Task: estimate the r2SCAN+U result for BaYCuFeO$_{5}$ (space group P4mm).
Answer: rms vibrational amplitude of barium in the c direction at 298 K 0.095 angstrom, r.m.s. amplitude of thermal vibration of Ba transverse to the c-axis at T = 298 K 0.079 angstrom, rms vibrational amplitude of yttrium in the c direction at 298 K 0.076 angstrom, r.m.s. amplitude of thermal vibration of Y transverse to the c-axis at T = 298 K 0.066 angstrom, rms vibrational amplitude of copper in the c direction at 298 K 0.091 angstrom and r.m.s. amplitude of thermal vibration of Cu transverse to the c-axis at T = 298 K 0.059 angstrom

Q: What does r2SCAN with spin–orbit coupling give for electrons as charge carriers in ottemannite Sn$_{2}$S$_{3}$ (remark: The undoped crystal's own electrons and holes change the coefficient by 10 μV/K or more up to 10¹⁹ per cm³ at 900 K, and the second set's often at heavier doping and lower temperature too. Those values hang on the gap, and on giving electrons and holes the same relaxation time. r2SCAN usually makes a gap too narrow. HSE06 gives these bands a gap of 1.23 eV)?
A: The (PF/τ)_max (300 K) is 23 ×10¹⁰ W/(m K² s), the (PF/τ)_max (600 K) is 43 ×10¹⁰ W/(m K² s) and the (PF/τ)_max (900 K) is 55 ×10¹⁰ W/(m K² s).

Q: What does HSE06 hybrid DFT give for a-Si$_{0.36}$Al$_{0.27}$La$_{0.2}$Y$_{0.17}$O$_{1.68}$ (remark: a learned potential made the glass)?
A: The calculated E$_{g}$ (with band tails) is 5.654 eV.

Q: What does r2SCAN meta-GGA give for BaAg$_{2}$GaS$_{4}$ (space group I222)?
A: The shortest Ga–S bond length is 2.28 angstrom, the shortest Ag–S bond length is 2.47 angstrom and the shortest Ba–S bond length is 3.22 angstrom.

Q: What does GAM give for YAlH$_{6}$ (space group R$\bar{3}$m)?
A: The volume is 9.0 A^3/atom.

Task: estimate the r2SCAN meta-GGA result for Ca$_{3}$Au$_{7}$Si$_{4}$ (space group C2/m).
Answer: volume 19.1 A^3/atom

Q: What does r2SCAN+U give for Na4AgCu3F12 (space group Im-3)?
A: The calculated band gap E$_{g}$ of the nonmetallic spin channel is 3.38 eV.

Q: What does r2SCAN meta-GGA give for CaAg$_{4}$Sb$_{2}$ (space group R$\bar{3}$m)?
A: The average Ca Bader charge is 1.42 e, the average Ag Bader charge is -0.03 e and the average Sb Bader charge is -0.64 e.

Task: estimate the HSE06 hybrid DFT result for Tl$_{2}$Np$_{2}$TiSe$_{6}$ (space group C2/m).
Answer: calculated lowest direct bandgap 0.82 eV

Task: estimate the r2SCAN+rVV10 with HSE06 band edges result for interstitial H in AgMg$_{2}$InTe$_{4}$ (space group I$\bar{4}$2m) (under the most favorable growth conditions for the defect).
Answer: ΔE$_{f}$(q = +1) with the Fermi energy at the VBM 0.77 eV and ΔE$_{f}$(q = -1) with the Fermi energy at the VBM 3.13 eV

Task: estimate the HSE06 hybrid DFT result for Li4Zn5In2SnN8 (space group P-42m).
Answer: calculated band gap 1.22 eV

Q: What does r2SCAN+rVV10 give for Ag2PSe5 (space group P1)?
A: The shortest P–Se bond length is 2.23 angstrom, the distance between nearest selenium atoms is 2.35 angstrom and the shortest Ag–Se bond length is 2.54 angstrom.